Calculations on Mn6Co5Ga intermetallic [P3m1] with r²SCAN yield a cell volume V (Z = 1) of 143.2 Å³.
With r²SCAN, we obtain for N-Nb2O5 [C2/m] a volume of the unit cell of 1584 Å³ and a number of atoms in the cell of 112.
With PBE0, we obtain for KI [Fm-3m] a cell volume V of 365.1 Å³ and a number of formula units Z of 4.
Calculations on Ba2RhVO6 [Fm-3m] with PBE0-1/3 yield a volume of the conventional unit cell (40 atoms) of 486.0 Å³.
Calculations on Ag4IrO4 [I422] with r²SCAN yield a volume of the conventional unit cell of 259.6 Å³ and a number of formula units Z of 2.
Calculations on WSeS [P-3m1] with r²SCAN+rVV10 yield a volume of the conventional unit cell (6 atoms) of 116.2 Å³.
With MACE-MPA-0 (machine-learned potential), we obtain for Ta4FeTe4Se4 [F-43m] (remark: not the ground state) a unit cell volume of 1297 Å³ and a number of atoms in the cell of 52.
Calculations on As6 Re4 Se3 [R3m] with r²SCAN yield a unit-cell volume (hexagonal axes) of 758.2 Å³ and a number of formula units Z of 3.